Simulation summary

NaVN2 (I-42d) | r2SCAN shifted to the HSE06 gap | computed absorption onset relative to the band gap: 0.12 eV | direct optical absorption onset E$_{onset}$ at 10 μm⁻¹: 2.69 eV | direct absorption coefficient at 589 nm: 0.00 per μm | ideal PCE at 0.5 μm absorber thickness (direct transitions only): 10.8 %
K2RhF8 (C2/m) | r2SCAN shifted to the HSE06 gap | computed absorption onset relative to the band gap: 0.26 eV | direct absorption coefficient at 589 nm: 0.00 per μm | ideal PCE at 0.5 μm absorber thickness (direct transitions only): 5.6 %
MoUSr$_2$O$_6$ (P2$_1$/c, monoclinic) | r2SCAN+U shifted to the HSE06 gap | computed absorption onset relative to the band gap: 0.25 eV | direct optical absorption onset E$_{onset}$ at 10 μm⁻¹: 2.83 eV | direct absorption coefficient at 589 nm: 0.00 per μm | ideal PCE at 0.5 μm absorber thickness (direct transitions only): 8.1 %
Ge7Si9 (P1) | r2SCAN shifted to the HSE06 gap | computed absorption onset relative to the band gap: 1.18 eV | direct optical absorption onset E$_{onset}$ at 10 μm⁻¹: 2.74 eV | direct absorption coefficient at 589 nm: 0.30 per μm | ideal PCE at 0.5 μm absorber thickness (direct transitions only): 7.9 %
ScCuSe$_2$ (C2/m, monoclinic) | r2SCAN shifted to the HSE06 gap | computed absorption onset relative to the band gap: 0.54 eV | direct optical absorption onset E$_{onset}$ at 10 μm⁻¹: 2.30 eV | direct absorption coefficient at 589 nm: 1.2 per μm | ideal PCE at 0.5 μm absorber thickness (direct transitions only): 18.2 %
Ag$_3$CsSe$_2$ (C2/m, monoclinic) | r2SCAN+rVV10 shifted to the HSE06 gap | computed absorption onset relative to the band gap: 0.09 eV | direct optical absorption onset E$_{onset}$ at 10 μm⁻¹: 2.19 eV | direct absorption coefficient at 589 nm: 7.8 per μm | ideal PCE at 0.5 μm absorber thickness (direct transitions only): 28.2 %
GaBa$_4$ON$_3$ (Pbca, orthorhombic) | r2SCAN shifted to the HSE06 gap | computed absorption onset relative to the band gap: 0.30 eV | direct optical absorption onset E$_{onset}$ at 10 μm⁻¹: 3.28 eV | direct absorption coefficient at 589 nm: 0.00 per μm | ideal PCE at 0.5 μm absorber thickness (direct transitions only): 11.6 %
Fe$_5$P$_4$O$_{16}$ (P$\bar{1}$, triclinic) | r2SCAN+U shifted to the HSE06 gap | computed absorption onset relative to the band gap: 0.01 eV | direct optical absorption onset E$_{onset}$ at 10 μm⁻¹: 1.78 eV | direct absorption coefficient at 589 nm: 0.00 per μm | ideal PCE at 0.5 μm absorber thickness (direct transitions only): 15.2 %
Cu$_2$Cs$_2$SeS (Amm2, orthorhombic) | r2SCAN+rVV10 shifted to the HSE06 gap | computed absorption onset relative to the band gap: 0.00 eV | direct optical absorption onset E$_{onset}$ at 10 μm⁻¹: 2.89 eV | direct absorption coefficient at 589 nm: 0.00 per μm | ideal PCE at 0.5 μm absorber thickness (direct transitions only): 10.3 %
Th$_2$N$_2$Te (I4/mmm, tetragonal) | r2SCAN shifted to the HSE06 gap | computed absorption onset relative to the band gap: 0.10 eV | direct optical absorption onset E$_{onset}$ at 10 μm⁻¹: 2.96 eV | direct absorption coefficient at 589 nm: 0.00 per μm | ideal PCE at 0.5 μm absorber thickness (direct transitions only): 12.8 %
AgYCaSe$_3$ (Cmcm, orthorhombic) | r2SCAN shifted to the HSE06 gap | computed absorption onset relative to the band gap: 0.38 eV | direct optical absorption onset E$_{onset}$ at 10 μm⁻¹: 3.30 eV | direct absorption coefficient at 589 nm: 0.00 per μm | ideal PCE at 0.5 μm absorber thickness (direct transitions only): 10.4 %
FeS6F2 (P-1) | r2SCAN+rVV10 shifted to the HSE06 gap | computed absorption onset relative to the band gap: 0.09 eV | direct optical absorption onset E$_{onset}$ at 10 μm⁻¹: 3.20 eV | direct absorption coefficient at 589 nm: 0.00 per μm | ideal PCE at 0.5 μm absorber thickness (direct transitions only): 12.4 %
ZrGeTeSe$_3$ (Cmc2$_1$, orthorhombic) | r2SCAN+rVV10 shifted to the HSE06 gap | computed absorption onset relative to the band gap: 0.44 eV | direct optical absorption onset E$_{onset}$ at 10 μm⁻¹: 2.16 eV | direct absorption coefficient at 589 nm: 8.4 per μm | ideal PCE at 0.5 μm absorber thickness (direct transitions only): 19.6 %
Np$_2$TlRb$_3$Se$_6$ (C2/m, monoclinic) | r2SCAN+rVV10 shifted to the HSE06 gap | computed absorption onset relative to the band gap: 0.21 eV | direct optical absorption onset E$_{onset}$ at 10 μm⁻¹: 2.60 eV | direct absorption coefficient at 589 nm: 6.7 per μm | ideal PCE at 0.5 μm absorber thickness (direct transitions only): 26.5 %
AuAg$_3$S$_2$ (R32, rhombohedral) | r2SCAN shifted to the HSE06 gap | computed absorption onset relative to the band gap: 0.36 eV | direct optical absorption onset E$_{onset}$ at 10 μm⁻¹: 2.86 eV | direct absorption coefficient at 589 nm: 0.00 per μm | ideal PCE at 0.5 μm absorber thickness (direct transitions only): 10.9 %
RuNiLa$_2$O$_6$ (P2$_1$/c, monoclinic) | r2SCAN+U shifted to the HSE06 gap | computed absorption onset relative to the band gap: 0.21 eV | direct optical absorption onset E$_{onset}$ at 10 μm⁻¹: 2.00 eV | direct absorption coefficient at 589 nm: 25 per μm | ideal PCE at 0.5 μm absorber thickness (direct transitions only): 14.0 %